DFT results

kyawthuite (BiSbO4) in C2/c by G0W0@r²SCAN, before the exciton -> computed E_g (G0W0, no excitonic correction) 4.64 eV